Formula & Space group & Theory & Result \\
\hline
lanthanum platinum boride La$_2$Pt$_8$B & Amm2, No. 38 & DFT (r2SCAN) & volume of the conventional unit cell (Z = 2) 394.9 Å³; volume per atom 17.95 Å³ \\
titanium monoselenide (TiSe) & P$\bar{6}$m2, No. 187 & DFT (r2SCAN) & unit-cell volume (Z = 1) 34.20 Å³ \\
LuRhPt intermetallic & Imma, No. 74 & DFT (PBEsol) & cell volume V (Z = 4) 206.7 Å³ \\
K$_2$Ge$_2$O$_3$ & R$\bar{3}$m, No. 166 & r2SCAN+rVV10 & volume of the unit cell (hexagonal axes) 377.6 Å³; number of atoms in the cell 21 \\